{"compound": "WNb2S4Se2", "space_group": "P3m1", "method": "r2SCAN+D3(BJ)", "volume of the unit cell [Å³]": 182.8, "number of atoms in the cell": 9}
{"compound": "Sc3RuGa2Zn3", "space_group": "P-62m", "method": "r2SCAN", "volume of the unit cell (9 atoms) [Å³]": 155.5}
{"compound": "strontium disilicide", "space_group": "P4132", "method": "PET-OMAD-S (machine-learned potential)", "volume of the unit cell (12 atoms) [Å³]": 273.3}
{"compound": "AlGa3P2As2", "space_group": "P-1", "method": "GFN1-xTB (tight binding)", "volume of the unit cell [Å³]": 384.4, "number of atoms in the cell": 16}
{"compound": "GeSb2S4", "space_group": "R-3m", "method": "r2SCAN+rVV10", "volume of the unit cell (hexagonal axes) [Å³]": 482.3, "number of atoms in the cell": 21, "volume per atom [Å³]": 22.97}
{"compound": "UFe4Al", "space_group": "F-43m", "method": "rMS-RPBEl", "remark": "doubtful", "volume of the unit cell (24 atoms) [Å³]": 327.1}
{"compound": "CaLaRh2Sn4", "space_group": "P-1", "method": "r2SCAN+D3(BJ)", "volume of the unit cell (16 atoms) [Å³]": 361.3}
{"compound": "Sn3Ge2Si", "space_group": "P3m1", "method": "GFN1-xTB (tight binding)", "volume of the unit cell (6 atoms) [Å³]": 168.1, "volume per atom [Å³]": 28.02}
{"compound": "Ni5Si3", "space_group": "Cmmm", "method": "PBE", "volume of the unit cell (Z = 2) [Å³]": 176.9}
{"compound": "Li4LaBr5", "space_group": "R3m", "method": "HSEsol", "volume of the unit cell (hexagonal axes, 30 atoms) [Å³]": 642.3}
{"compound": "Nb4CoPtAl6", "space_group": "P-3m1", "method": "MACE-MPA-0 (machine-learned potential)", "volume of the unit cell (Z = 1) [Å³]": 186.2}
{"compound": "ZnNi4O5", "space_group": "C2/m", "method": "r2SCAN+U", "volume of the unit cell (20 atoms) [Å³]": 185.2, "volume per atom [Å³]": 9.260}
{"compound": "cesium carbonate", "space_group": "P21/c", "method": "PET-OMATPES (a learned potential that was trained on r2SCAN), at its own relaxed structure and not DFT's", "volume of the unit cell [Å³]": 505.2, "number of atoms in the cell": 24}
{"compound": "La2Au4InGa3", "space_group": "P-4m2", "method": "r2SCAN", "volume of the unit cell [Å³]": 216.5, "number of formula units Z": 1, "volume per atom [Å³]": 21.65}
{"compound": "Ba3Pb2SnS6", "space_group": "C2", "method": "PBEsol", "volume of the unit cell (Z = 2) [Å³]": 684.8, "volume per atom [Å³]": 28.53}
{"compound": "aluminum selenide", "space_group": "C2/m", "method": "CHGNet 0.3.0+D3(BJ) (machine-learned potential)", "volume of the unit cell (20 atoms) [Å³]": 437.1, "volume per atom [Å³]": 21.86}